r2SCAN meta-GGA run on Mn3Rh4Ga in I4/mmm finished: nearest neighbours (Mn–Rh) = 2.60 Å, nearest neighbours (Rh–Ga) = 2.60 Å
r2SCAN+rVV10 run on CdZrI6 in P-31m finished: nearest neighbours (Zr–I) = 2.88 Å, nearest neighbours (Cd–I) = 2.98 Å
r2SCAN meta-GGA run on Ti3GaC in C2/m finished: nearest neighbours (Ti–C) = 2.10 Å, nearest neighbours (Ga–Ga) = 2.47 Å
r2SCAN meta-GGA run on CaMg4Pd5 in P4/mmm finished: nearest neighbours (Mg–Pd) = 2.72 Å, nearest neighbours (Ca–Pd) = 3.04 Å
r2SCAN meta-GGA run on RbTlCO3 in C2/m finished: nearest neighbours (C–O) = 1.27 Å, nearest neighbours (Tl–O) = 2.55 Å, nearest neighbours (Rb–O) = 2.85 Å
r2SCAN meta-GGA run on V5Ru6Si in P2/m finished: nearest neighbours (Ru–Si) = 2.49 Å, nearest neighbours (V–Ru) = 2.50 Å
r2SCAN meta-GGA run on HfTiSn in P4/nmm finished: nearest neighbours (Ti–Ti) = 2.83 Å, nearest neighbours (Ti–Sn) = 2.85 Å, nearest neighbours (Hf–Sn) = 2.92 Å
r2SCAN+rVV10 run on Rb3Bi2NpTe6 in C2/m finished: nearest neighbours (Bi–Te) = 3.16 Å, nearest neighbours (Np–Te) = 3.18 Å, nearest neighbours (Rb–Te) = 3.62 Å
r2SCAN+U run on Co2F5 in P-1 finished: nearest neighbours (Co–F) = 1.84 Å
r2SCAN+U run on Ba2Fe11Ge2O22 in P-3m1 finished: nearest neighbours (Ge–O) = 1.76 Å, nearest neighbours (Fe–O) = 1.89 Å, nearest neighbours (Ba–O) = 2.94 Å
r2SCAN+U+rVV10 run on Cu2CoF8 in P-1 finished: nearest neighbours (Co–F) = 1.84 Å, nearest neighbours (Cu–F) = 1.87 Å
r2SCAN meta-GGA run on barium americate in Imma finished: nearest neighbours (Am–O) = 2.21 Å, nearest neighbours (Ba–O) = 2.70 Å